First-principles data

Task: estimate the r2SCAN result for ordered Mg$_{0.375}$Zn$_{0.625}$ in #65.
Answer: Zn-3d N(E$_F$) per eV per Zn atom 0.006

Task: estimate the r2SCAN result for a TaC/ZnS(110) stack.
Answer: interfacial energy 0.714 J/m²

Q: What does r2SCAN+rVV10 give for BaCuAgSb$_2$ in #129?
A: The optical dielectric constant (real part, 633 nm) is 9.4 and the imaginary part of the relative permittivity at 633 nm is 8.7.

Task: estimate the r2SCAN result for SrBiNpO$_6$ in #163.
Answer: ab-plane hole mass 3.4 m_0 and hole effective mass along the c axis 9.4 m_0

Q: What does r2SCAN+rVV10 give for TbErGeBr$_2$ in #156?
A: The density-of-states mass of conduction electrons is 1.0 m_0, the 300 K effective density of conduction-band states N$_C$ is 2.6e+19 cm⁻³, the ΔE to next CB is 2.51 eV, the m$_h$* is 1.0 m_0, the m$_{dh}$* is 2.3 m_0 and the valence-band effective DOS at 300 K is 8.9e+19 cm⁻³.

Q: What does HISS give for SrSn$_3$Te$_3$Se in #38?
A: The theoretical minimum vertical band gap is 0.622 eV and the harmonic mean of the directional hole effective masses is 0.080 m_0.

Q: What does r2SCAN give for lutetium stannate (Lu$_2$Sn$_2$O$_7$) in #227?
A: The energy above hull (E$_{hull}$) is 0.0 meV/atom, the E$_{coh}$ per atom is 5.98 eV/atom, the density is 8.50 g/cm^3 and the ΔE$_f$ with SOC is -2.785 eV/atom.

Task: estimate the HSE06 result for W$_3$VSi$_4$ in #47.
Answer: E$_f$ 0.08 eV/atom

Q: What does GFN1-xTB (tight binding) give for ordered Bi$_2$S$_{0.5}$Se$_{0.5}$Te$_2$ in #160 (-2% uniaxial strain parallel to [11$\bar{2}$0])?
A: The volume per atom is 27.9 A^3/atom.

Task: estimate the r2SCAN result for Y7NiS5 in Cmcm.
Answer: E$_f$ -1.81 eV/atom

Task: estimate the PET-OMAD-S (machine-learned potential) result for ordered Sn$_{0.25}$Ge$_{0.125}$Si$_{0.625}$ in #35.
Answer: lowest Γ-point phonon frequency excluding acoustic modes (imaginary reported as negative) 54.39 cm⁻¹, mean κ$_{lat}$ (T = 300 K) 24.04 W m-1 K-1 and mean κ$_{lat}$ of the monoisotopic crystal at T = 300 K 26.44 W m-1 K-1

Q: What does PBEsol+DMFT give for ordered Ba$_{0.5}$Sr$_{0.5}$RuO$_3$ in #44 (+0.75% uniaxial strain parallel to [001])?
A: The largest persistent d-electron local moment in the paramagnet is 1.150 Bohr magnetons, the maximum instantaneous local moment of a d shell is 1.826 Bohr magnetons and the quasiparticle mass renormalisation is 2.401.